Calculated properties

Formula; Symmetry; Functional; Electronic permittivity, as AMSET was given it
rhombohedral Cd2CuLuSe4; R3m; perturbation theory (r2SCAN); 7.5